{"formula": "YSc3Zn8", "sg": "P3m1", "xc": "r2SCAN", "reflectivity (450 nm) [%]": 43, "reflectivity (550 nm) [%]": 55, "reflectivity (633 nm) [%]": 58, "reflectivity (650 nm) [%]": 59}
{"formula": "Rh₄SiB", "sg": "C2/c", "xc": "r2SCAN", "reflectivity (450 nm) [%]": 49, "reflectivity (550 nm) [%]": 59, "reflectivity (633 nm) [%]": 63, "reflectivity (650 nm) [%]": 63}
{"formula": "Pt2SnSi", "sg": "Pmmn", "xc": "r2SCAN", "reflectivity (450 nm) [%]": 58, "reflectivity (550 nm) [%]": 56, "reflectivity (633 nm) [%]": 56, "reflectivity (650 nm) [%]": 56}
{"formula": "CuTaZr", "sg": "P4/nmm", "xc": "r2SCAN", "reflectivity (450 nm) [%]": 54, "reflectivity (550 nm) [%]": 54, "reflectivity (633 nm) [%]": 53, "reflectivity (650 nm) [%]": 52}
{"formula": "Mo₃Nb", "sg": "P4/mmm", "xc": "r2SCAN", "reflectivity (450 nm) [%]": 61, "reflectivity (550 nm) [%]": 60, "reflectivity (633 nm) [%]": 61, "reflectivity (650 nm) [%]": 62}
{"formula": "MgZr2N3", "sg": "Pnma", "xc": "r2SCAN", "reflectivity (450 nm) [%]": 17, "reflectivity (550 nm) [%]": 9, "reflectivity (633 nm) [%]": 40, "reflectivity (650 nm) [%]": 43}
{"formula": "pyrochlore Ir₂In₂O₇", "xc": "r2SCAN", "reflectivity (450 nm) [%]": 23, "reflectivity (550 nm) [%]": 20, "reflectivity (633 nm) [%]": 16, "reflectivity (650 nm) [%]": 16}
{"formula": "GaRhMg₂", "sg": "P6₃/mmc", "xc": "r2SCAN", "reflectivity (450 nm) [%]": 55, "reflectivity (550 nm) [%]": 56, "reflectivity (633 nm) [%]": 52, "reflectivity (650 nm) [%]": 53}
{"formula": "Ag₂La₂Si₃", "sg": "Cmcm", "xc": "r2SCAN", "reflectivity (450 nm) [%]": 51, "reflectivity (550 nm) [%]": 50, "reflectivity (633 nm) [%]": 51, "reflectivity (650 nm) [%]": 51}
{"formula": "Ca2RhPd3Sb4", "sg": "P-4m2", "xc": "r2SCAN", "reflectivity (450 nm) [%]": 36, "reflectivity (550 nm) [%]": 46, "reflectivity (633 nm) [%]": 59, "reflectivity (650 nm) [%]": 61}
{"formula": "Al₆VHf", "sg": "P4/mmm", "xc": "r2SCAN", "reflectivity (450 nm) [%]": 55, "reflectivity (550 nm) [%]": 57, "reflectivity (633 nm) [%]": 50, "reflectivity (650 nm) [%]": 50}
{"formula": "Mg3Pd4Ga", "sg": "I4/mmm", "xc": "r2SCAN", "reflectivity (450 nm) [%]": 43, "reflectivity (550 nm) [%]": 57, "reflectivity (633 nm) [%]": 69, "reflectivity (650 nm) [%]": 71}